Task: estimate the r2SCAN result for Ca2CdTeO6 in Fm-3m.
Answer: unit cell volume 539.1 Å³ and number of atoms in the cell 40

Q: What does PET-OMat-S (machine-learned potential) give for C3NbSi2 in No. 119?
A: The volume of the unit cell is 141.4 Å³ and the number of atoms in the cell is 12.

Q: What does r2SCAN give for Co4Ni3Pt in No. 166?
A: The unit cell volume (hexagonal axes, 24 atoms) is 272.4 Å³.

Task: estimate the r2SCAN+U result for Ba5Mn4O21Y8 in No. 87.
Answer: volume of the conventional unit cell (Z = 2) 1107 Å³ and volume per atom 14.57 Å³

Q: What does MACE-MPA-0 (machine-learned potential) give for CdHgTe2 in Pmm2?
A: The cell volume (12 atoms) is 443.0 Å³.

Task: estimate the r2SCAN+rVV10 result for CrO9W2 in No. 2.
Answer: cell volume V 313.7 Å³ and number of formula units Z 2

Task: estimate the r2SCAN+D3(BJ) result for C2HgN2 in I-42d.
Answer: unit cell volume (40 atoms) 794.3 Å³

Q: What does PET-OMat-S (machine-learned potential) give for rhombohedral GeSe?
A: The volume of the unit cell (hexagonal axes, 6 atoms) is 143.5 Å³.

Q: What does OFR2 give for Al2GaIr6Zn3 in No. 65?
A: The unit cell volume (24 atoms) is 322.3 Å³.

Q: What does HSE06 give for BaN2Sn in No. 129?
A: The cell volume V (Z = 2) is 141.5 Å³.

Q: What does PBEsol give for CoPtIr2Si4 in Pm?
A: The cell volume V (8 atoms) is 109.3 Å³.

Task: estimate the PBEsol result for SeTi in No. 187.
Answer: volume of the conventional unit cell 32.99 Å³, number of formula units Z 1 and volume per atom 16.49 Å³

Task: estimate the MS1 result for Ag2CdCl6Ge in No. 146.
Answer: volume of the unit cell (hexagonal axes, Z = 3) 746.4 Å³

Task: estimate the PBEsol result for CdMgSe3Zn in No. 4.
Answer: conventional cell volume (12 atoms) 305.2 Å³

Task: estimate the PBE0 result for Cs2F6Hf in No. 164.
Answer: unit cell volume 184.6 Å³ and number of formula units Z 1

Q: What does LDA give for CdHg3STe3 in No. 38?
A: The conventional cell volume is 499.9 Å³, the number of atoms in the cell is 16 and the volume per atom is 31.25 Å³.

Task: estimate the rVV10 result for 2H-Se2W.
Answer: unit cell volume 129.2 Å³ and number of atoms in the cell 6

Q: What does r2SCAN give for GeInNaS4 in No. 82?
A: The unit cell volume (14 atoms) is 372.8 Å³ and the volume per atom is 26.63 Å³.

Task: estimate the r2SCAN result for Co2Ta in No. 65.
Answer: cell volume (Z = 4) 149.2 Å³

Task: estimate the r2SCAN result for Ag3Ba6Ge5 in No. 8.
Answer: cell volume V 862.1 Å³ and number of formula units Z 2

Task: estimate the vdW-DF-C09 result for CMo in No. 216.
Answer: volume of the unit cell (8 atoms) 101.6 Å³

Task: estimate the r2SCAN result for post-perovskite Al2O3.
Answer: conventional cell volume (Z = 4) 163.4 Å³

Task: estimate the PET-OMAD-S (machine-learned potential) result for SiSn in No. 15.
Answer: cell volume 423.5 Å³ and number of formula units Z 8

Q: What does r2SCAN+rVV10 give for Ba3Hg2Sb4 in C2/m?
A: The volume of the unit cell is 620.1 Å³ and the number of formula units Z is 2.

Q: What does RPBE give for PdSi4Ti3 in No. 6?
A: The conventional cell volume (8 atoms) is 122.8 Å³.

Task: estimate the N12 result for AgGaPdPt in No. 139.
Answer: unit-cell volume (16 atoms) 242.9 Å³ and volume per atom 15.18 Å³

Q: What does PBEsol+D3(BJ) give for As4BIn3 in No. 25?
A: The cell volume V is 185.0 Å³, the number of formula units Z is 1 and the volume per atom is 23.13 Å³.

Q: What does PET-OMAD-S (machine-learned potential) give for CsNaBr2 in P4/nmm?
A: The cell volume V (8 atoms) is 300.2 Å³.

Task: estimate the r2SCAN result for AsBeSb in No. 92.
Answer: unit cell volume (24 atoms) 552.5 Å³

Q: What does PBEsol give for BaCa3Te4 in No. 65?
A: The unit cell volume is 541.2 Å³, the number of formula units Z is 2 and the volume per atom is 33.82 Å³.

Task: estimate the r2SCAN result for AlFe8Ti3 in No. 156 (remark: doubtful).
Answer: volume of the unit cell (12 atoms) 156.8 Å³

Q: What does HSE06 give for C6Mn2N6Ru in No. 162 (remark: not the ground state)?
A: The volume of the unit cell is 216.8 Å³ and the number of atoms in the cell is 15.